DFT results

platinum(IV) sulfide (PtS₂) (space group Fd-3m, #227)
functional: DFT-r2SCAN
average on-site force constant of Pt: 354 N/m
average on-site force constant of S: 175 N/m

Ag₂HgSiS₄ (space group I-42m, #121)
functional: DFT-r2SCAN
average on-site force constant of Ag: 46 N/m
average on-site force constant of Hg: 60 N/m
average on-site force constant of Si: 273 N/m
average on-site force constant of S: 145 N/m